Crystal	Space group	System	Method	Strain perpendicular to the (001) plane [%]
Mg1 Pb3 S4	P4/mmm	+2% biaxial strain in the (001) plane	hybrid DFT (HSE06)	-0.642